Task: estimate the r2SCAN meta-GGA result for Ca3ZnO4 [P4/mmm].
Answer: mean electronic permittivity 3.91

Q: What does r2SCAN meta-GGA give for tetragonal GeTe2 [No. 122]?
A: The mean electronic permittivity is 10.90, the mean static permittivity is 14.9, the mean polar phonon is 10 meV and the mean phonon is 15 meV.